Within HSE06, In-site Mg in monoclinic InNbO₄ is found to have a (-/+) CTL above the VBM of 1.04 eV and a (-/+) CTL below the CBM of 3.84 eV. A Sr self-interstitial in monazite-type SrSeO₄ was studied in HSE06 (remark: further charges may be stable), where its (0/2+) CTL above the VBM equals 3.47 eV and its (0/2+) CTL below the CBM equals 2.50 eV. Within r2SCAN, N on O's site next to a vacancy of O in cubic Y2O3 [Ia-3] (remark: N_O–v_O(+5) may not be converged) is found to have a (4+/5+) CTL above the VBM of -0.38 eV. A vacancy–O defect pair (V_Si–Oᵢ) in zinc blende Si₀.₅Ge₀.₅ [F4̄3m] (long-range-ordered alloy) was studied in HSE06 (remark: v_Si–O_i(0) can rearrange into a lower defect; at or just beyond a band edge in HSE06), where its (0/+) CTL above the VBM equals -0.09 eV and its (0/+) CTL below the CBM equals 1.18 eV. Within r2SCAN with HSE06 band edges, U-site Ta in tetragonal K₂UO₄ [I4/mmm] is found to have a (-/0) CTL above the VBM of 1.55 eV and a (-/0) CTL below the CBM of 2.37 eV. Within HSE06, an Y vacancy in orthorhombic YAlO₃ [Pnma] is found to have a (3-/2-) CTL above the VBM of 1.50 eV and a (3-/2-) CTL below the CBM of 5.93 eV. Within r2SCAN with HSE06 band edges, a Ga-on-P antisite in 3C-GaP is found to have a (+/2+) CTL above the VBM of 0.06 eV, a (+/2+) CTL below the CBM of 2.21 eV, a (0/+) CTL above the VBM of 0.46 eV, a (0/+) CTL below the CBM of 1.81 eV, a (-/0) CTL above the VBM of 0.86 eV and a (-/0) CTL below the CBM of 1.41 eV. Within DD-RSH-CAM, Te vacancy in wurtzite MgTe [P63mc] is found to have a (0/2+) CTL above the VBM of 2.22 eV, a (0/2+) CTL below the CBM of 1.86 eV, a (-/0) CTL above the VBM of 3.32 eV, a (-/0) CTL below the CBM of 0.75 eV, a (2-/-) CTL above the VBM of 3.70 eV and a (2-/-) CTL below the CBM of 0.38 eV.